DFT results

Within SevenNet-0 (machine-learned potential), Sr2MnO4 (space group I4/mmm) (remark: not the ground state) is found to have a unit cell volume (14 atoms) of 187.4 Å³.

Within r2SCAN+rVV10, Hf3Si (space group P42/n) is found to have a unit cell volume (Z = 8) of 627.5 Å³ and a volume per atom of 19.61 Å³.

Within r2SCAN, Na23AgC12N24 (space group Cm) is found to have a unit cell volume (Z = 2) of 1535 Å³ and a volume per atom of 12.79 Å³.

CaO2 (space group C2/c) was studied in r2SCAN, where its unit cell volume (Z = 4) equals 147.7 Å³.

MoSi2-type Hf2Cu (space group I4/mmm) was studied in r2SCAN, where its unit cell volume equals 111.2 Å³, its number of atoms in the cell equals 6 and its volume per atom equals 18.53 Å³.

R8 Ge (space group R-3) was studied in PBE, where its unit cell volume (hexagonal axes) equals 519.3 Å³, its number of atoms in the cell equals 24 and its volume per atom equals 21.64 Å³.

AlPd2 (space group Pnma) was studied in r2SCANh, where its unit cell volume equals 170.9 Å³ and its number of atoms in the cell equals 12.

Zr2NbC3 (space group P-3m1) was studied in PBE, where its unit cell volume equals 74.39 Å³ and its number of atoms in the cell equals 6.

γ′-Co3Nb was studied in PBEsol, where its unit cell volume (Z = 1) equals 46.17 Å³.

Within PBEsol, NbPb2ScO6 (space group Amm2) is found to have a unit cell volume (Z = 2) of 274.3 Å³ and a volume per atom of 13.72 Å³.

Within HSEsol, Al32Si16Te15S (space group P-4) is found to have a unit cell volume of 1637 Å³ and a number of formula units Z of 1.

Sr2Ag2Al (space group C2/m) was studied in r2SCAN, where its unit cell volume equals 560.0 Å³ and its number of atoms in the cell equals 20.